[r2SCAN+rVV10] cobalt gallium tantalum sulfide (CoGaTaS₅) (P6₃mc): volume of the conventional unit cell (16 atoms) = 287.7 Å³, volume per atom = 17.98 Å³
[mBEEF] LuCuCoP2 (I-4m2): volume of the conventional unit cell (Z = 2) = 134.4 Å³
[r²SCAN] magnesium ruthenium phosphide (Mg₂Ru₂P) (P4/mbm): volume of the conventional unit cell = 156.4 Å³, number of formula units Z = 2
[PET-OMAD-S (machine-learned potential)] rhombohedral Sb (R-3m): volume of the conventional unit cell (hexagonal axes) = 178.6 Å³, number of atoms in the cell = 6
[GGA-PBEsol] LuPb2VO6 (P4/mmm): volume of the conventional unit cell (Z = 1) = 133.0 Å³
[HSE] TaVMoIr (F-43m): volume of the conventional unit cell = 239.6 Å³, number of formula units Z = 4, volume per atom = 14.97 Å³
[GGA-PBEsol] Ti3AuIn2 (P4/mmm): volume of the conventional unit cell (6 atoms) = 106.3 Å³
[GGA-PBEsol] lithium barium calcium antimonide (Li₂BaCaSb₂) (P3̄m1) (remark: doubtful: it relaxed to a cell whose proportions differ from the given one's by over 8%): volume of the conventional unit cell = 161.6 Å³, number of atoms in the cell = 6, volume per atom = 26.93 Å³
[Stillinger-Weber (force field)] cadmium mercury telluride (CdHgTe₂) (I4̄2d): volume of the conventional unit cell = 541.5 Å³, number of atoms in the cell = 16
[GGA-PBE] palladium nickel silicide (Pd₂NiSi₆) (P3̄m1): volume of the conventional unit cell = 139.2 Å³, number of atoms in the cell = 9, volume per atom = 15.47 Å³
[GGA-PBEsol] Cu₁₅CdGa₄ intermetallic (P4/mmm): volume of the conventional unit cell (20 atoms) = 245.4 Å³
[r²SCAN] DyMgNi₄ intermetallic (F4̄3m): volume of the conventional unit cell = 331.4 Å³, number of formula units Z = 4
[r2SCAN+rVV10] RbAgSb2S4 (C2/c): volume of the conventional unit cell (32 atoms) = 890.9 Å³
[GFN1-xTB (tight binding)] hafnium zirconium sulfide (HfZr₃S₈) (I4̄2m): volume of the conventional unit cell (24 atoms) = 505.0 Å³, volume per atom = 21.04 Å³
[revTPSS] silicon: volume of the conventional unit cell = 160.9 Å³, number of atoms in the cell = 8
[r²SCAN] lithium calcium oxide (Li₄CaO) (P3m1): volume of the conventional unit cell (18 atoms) = 361.4 Å³
[r²SCAN] hafnium indium nitride (Hf₃InN) (Pm3̄m): volume of the conventional unit cell (Z = 1) = 88.25 Å³
[r²SCAN] InAl₃P₂Sb₂ (Cm): volume of the conventional unit cell = 415.0 Å³, number of atoms in the cell = 16, volume per atom = 25.94 Å³
[HSE06+D3] ZrSe3 (P21/m): volume of the conventional unit cell (8 atoms) = 179.4 Å³
[r²SCAN] Cs2K3Cd5P5 (Amm2): volume of the conventional unit cell = 909.0 Å³, number of formula units Z = 2, volume per atom = 30.30 Å³
[r2SCAN+U] CsFe₂Sb₂O₇ (P1): volume of the conventional unit cell (12 atoms) = 210.5 Å³
[r²SCAN] Au₅ZnBi intermetallic (P4/mmm): volume of the conventional unit cell (Z = 1) = 139.4 Å³, volume per atom = 19.92 Å³
[DFT-LDA] barium lanthanum niobium oxide (Ba₂LaNbO₆) (Fm3̄m): volume of the conventional unit cell (40 atoms) = 632.8 Å³
[SevenNet-0 (machine-learned potential)] IrPtGeSi (Pmn21): volume of the conventional unit cell (Z = 2) = 125.0 Å³, volume per atom = 15.63 Å³
[r²SCAN] SrNiSn₄ intermetallic (Cmcm): volume of the conventional unit cell (Z = 4) = 589.9 Å³, volume per atom = 24.58 Å³
[r²SCAN] Ba5Rh2 (C2/c): volume of the conventional unit cell = 1096 Å³, number of atoms in the cell = 28
[MACE-MPA-0+D3(BJ) (machine-learned potential)] YSeH (P6̄m2): volume of the conventional unit cell = 49.14 Å³, number of atoms in the cell = 3, volume per atom = 16.38 Å³
[r2SCAN+U] francium molybdenum fluoride (FrMoF₄) (P4/mbm): volume of the conventional unit cell (Z = 2) = 225.5 Å³
[MACE-MPA-0 (machine-learned potential)] LaTeO (Cmce): volume of the conventional unit cell = 559.8 Å³, number of formula units Z = 8
[GGA-PBE] barium hafnium aluminum carbide (Ba₃Hf₃Al₂C₂) (P4̄m2): volume of the conventional unit cell = 247.7 Å³, number of formula units Z = 1
[r²SCAN] Cu3MnO4 (Pmma): volume of the conventional unit cell = 175.2 Å³, number of formula units Z = 2
[MS2] vanadium aluminum carbide MAX phase: volume of the conventional unit cell = 94.16 Å³, number of formula units Z = 2, volume per atom = 11.77 Å³